compound  functional  W_sep [J m⁻²]  shortest interfacial contact distance [Å]  contact potential difference Φ(film) − Φ(substrate) [eV]
VN(100) [Fm-3m] with an Au(100) [Fm-3m] overlayer  r²SCAN+rVV10  1.49  2.76  1.36